Simulation summary

| formula | symmetry | method | remark | net magnetisation [μB per formula unit] |
|---|---|---|---|---|
| ZrSnGeO6 | P321 | r2SCAN+U+rVV10 | - | 0.00 |
| WMoCo | No. 156 | r²SCAN | another spin order may be lower | 1.59 |
| Cu13Ti5Te11Se5 | No. 1 | r2SCAN+rVV10 | the magnetic order is undecided | 1.00 |
| Sr2SnRuO6 | No. 12 | GGA-PBE | another spin order may be lower | 2.0 |